Within r²SCAN shifted to the HSE06 gap, monoclinic V2SnBaO8 (C2/m) is found to have a lowest photon energy with direct absorption coefficient α_dir ≥ 1 μm⁻¹ of 5.12 eV, a computed absorption onset relative to the band gap of 0.28 eV, a lowest photon energy with direct absorption coefficient α_dir ≥ 10 μm⁻¹ of 5.22 eV, a coefficient of direct absorption for 589 nm light of 0.00 per μm and a theoretical maximum power conversion efficiency of a 0.5 μm thick solar cell from direct absorption of 0.0 %.
Within r²SCAN shifted to the HSE06 gap, monoclinic BiPbF7 (P2_1) is found to have a lowest photon energy with direct absorption coefficient α_dir ≥ 1 μm⁻¹ of 3.59 eV, a computed absorption onset relative to the band gap of 0.40 eV, a lowest photon energy with direct absorption coefficient α_dir ≥ 10 μm⁻¹ of 4.08 eV, a coefficient of direct absorption for 589 nm light of 0.00 per μm and a theoretical maximum power conversion efficiency of a 0.5 μm thick solar cell from direct absorption of 0.8 %.
orthorhombic ZrCdTlF7 (Cmcm) was studied in r²SCAN shifted to the HSE06 gap, where its lowest photon energy with direct absorption coefficient α_dir ≥ 1 μm⁻¹ equals 6.42 eV, its computed absorption onset relative to the band gap equals 0.02 eV, its lowest photon energy with direct absorption coefficient α_dir ≥ 10 μm⁻¹ equals 6.64 eV, its coefficient of direct absorption for 589 nm light equals 0.00 per μm and its theoretical maximum power conversion efficiency of a 0.5 μm thick solar cell from direct absorption equals 0.0 %.
Ca3Pb(CO3)4 (R32) was studied in r²SCAN shifted to the HSE06 gap, where its lowest photon energy with direct absorption coefficient α_dir ≥ 1 μm⁻¹ equals 5.91 eV, its computed absorption onset relative to the band gap equals 0.06 eV, its lowest photon energy with direct absorption coefficient α_dir ≥ 10 μm⁻¹ equals 5.93 eV, its coefficient of direct absorption for 589 nm light equals 0.00 per μm and its theoretical maximum power conversion efficiency of a 0.5 μm thick solar cell from direct absorption equals 0.0 %.
Within r²SCAN shifted to the HSE06 gap + spin-orbit coupling, CaBi6O4(PO4)4 (P-1) is found to have a lowest photon energy with direct absorption coefficient α_dir ≥ 1 μm⁻¹ of 4.46 eV, a computed absorption onset relative to the band gap of 0.07 eV, a lowest photon energy with direct absorption coefficient α_dir ≥ 10 μm⁻¹ of 4.65 eV, a coefficient of direct absorption for 589 nm light of 0.00 per μm and a theoretical maximum power conversion efficiency of a 0.5 μm thick solar cell from direct absorption of 0.0 %.
tetragonal Na4CP2O7·2H2O (P-4) was studied in r²SCAN+rVV10 shifted to the HSE06 gap, where its lowest photon energy with direct absorption coefficient α_dir ≥ 1 μm⁻¹ equals 3.85 eV, its computed absorption onset relative to the band gap equals 0.07 eV, its lowest photon energy with direct absorption coefficient α_dir ≥ 10 μm⁻¹ equals 5.80 eV, its coefficient of direct absorption for 589 nm light equals 0.00 per μm and its theoretical maximum power conversion efficiency of a 0.5 μm thick solar cell from direct absorption equals 0.1 %.
monoclinic C15H11F3N2O2Pd (Cc) was studied in r²SCAN+rVV10 shifted to the HSE06 gap, where its lowest photon energy with direct absorption coefficient α_dir ≥ 1 μm⁻¹ equals 3.66 eV, its computed absorption onset relative to the band gap equals 0.39 eV, its lowest photon energy with direct absorption coefficient α_dir ≥ 10 μm⁻¹ equals 3.75 eV, its coefficient of direct absorption for 589 nm light equals 0.00 per μm and its theoretical maximum power conversion efficiency of a 0.5 μm thick solar cell from direct absorption equals 0.6 %.
MgHgO2 (R-3m) was studied in r²SCAN shifted to the HSE06 gap, where its lowest photon energy with direct absorption coefficient α_dir ≥ 1 μm⁻¹ equals 3.85 eV, its computed absorption onset relative to the band gap equals 0.64 eV, its lowest photon energy with direct absorption coefficient α_dir ≥ 10 μm⁻¹ equals 4.46 eV, its coefficient of direct absorption for 589 nm light equals 0.00 per μm and its theoretical maximum power conversion efficiency of a 0.5 μm thick solar cell from direct absorption equals 0.2 %.